Within r2SCAN with HSE06 band edges, B substituting for O (BO) in zirconium oxide (ZrO2) (P4_2/nmc, No. 137) (remark: further charges may be stable) is found to have a ZPL energy for hole capture by the +2 charge state of 4.58 eV, a reorganization energy for hole capture by the q = +2 defect of 1.24 eV, an average phonon energy ⟨ħω⟩ for hole trapping at a defect of charge +2 of 68 meV, a ΔE_b (classical, nonradiative hole capture, q = +2) of 2.25 eV, a luminescence band maximum for radiative capture of a hole by the defect with charge +2 of 3.34 eV and a full width at half maximum of the emission band at 300 K for hole capture at charge +2 of 0.74 eV.
Within DFT (r2SCAN), a (1 1 0)-oriented surface of lanthanum osmium boride LaOs4B4 (P4_2/n, No. 86) (terminated by half a layer of La over B) is found to have a La surface-atom displacement along the outward normal, referenced to the slab center of -0.20 angstrom.
A (0 0 1)-oriented surface of keutschite (AgAsCu2S4) was studied in DFT (r2SCAN), where its surface ionisation energy equals 5.23 eV.
the Sr-Sc-Mg-Pt compound SrScMgPt2 (I-4m2, No. 119) was studied in DFT (r2SCAN), where its imaginary part of the dielectric constant due to interband transitions at 3 eV equals 11 and its imaginary part of the dielectric constant due to interband transitions at 5 eV equals 7.5.
the La-Zn-Tl compound LaZnTl (P6_3/mmc, No. 194) was studied in DFT (r2SCAN), where its Bader partial charge averaged over La sites equals 1.44 e, its Bader partial charge averaged over Zn sites equals -0.29 e and its Bader partial charge averaged over Tl sites equals -1.15 e.
Bi3GeLa8Te4 (R-3m, No. 166) was studied in r2SCAN+rVV10, where its elastic modulus c11 equals 97.8 GPa, its elastic modulus c12 equals 30.1 GPa, its elastic modulus c13 equals 43.9 GPa, its elastic modulus c33 equals 79.8 GPa, its elastic modulus c44 equals 48.0 GPa and its elastic modulus c14 equals -20.8 GPa.
Within Stillinger-Weber (force field), Cd3S3TeZn (Pm, No. 6) is found to have a bulk elastic modulus of 62 GPa.
Within r2SCAN+U, the sodium manganese indium fluoride NaMnInF6 (P4_2nm, No. 102) is found to have a Λ_50 (r2SCAN+U phonon BTE, 300 K) of 22.6 nm and a 4-phonon to total scattering rate ratio τ_4ph⁻¹/τ_tot⁻¹ for heat-carrying modes (phonon BTE, r2SCAN+U, 300 K) of 18.1 %.
Within MACE-MPA-0 (machine-learned potential), the hafnium titanium vanadium nitride HfTi2VN4 (Cm, No. 8) is found to have an elastic Debye temperature θ_D of 624.6 K.
Within DFT (r2SCAN), AgPd2AuO4 (P2/m) is found to have an imaginary part of the dielectric constant due to interband transitions at 0.5 eV of 3.2, an imaginary part of the dielectric constant due to interband transitions at 0.75 eV of 12, an imaginary part of the dielectric constant due to interband transitions at 1 eV of 8.7, an imaginary part of the dielectric constant due to interband transitions at 1.25 eV of 7.9, an imaginary part of the dielectric constant due to interband transitions at 1.5 eV of 12 and an imaginary part of the dielectric constant due to interband transitions at 2 eV of 14.
Within DFT (r2SCAN), F12Hf3K2O (R-3m, No. 166) is found to have a vibrational free energy F_vib at T = 50 K of 52 meV per atom, a vibrational free energy F_vib at T = 100 K of 50 meV per atom, a vibrational free energy F_vib at T = 200 K of 38 meV per atom, a vibrational free energy F_vib at T = 298 K of 17 meV per atom, a vibrational free energy F_vib at T = 600 K of -85 meV per atom and a vibrational free energy F_vib at T = 1000 K of -278 meV per atom.
Within DFT (r2SCAN), AsIn5Sb4 (Imm2, No. 44) (remark: without LO-TO splitting) is found to have a highest-frequency Γ mode without LO–TO splitting of 207 cm^-1.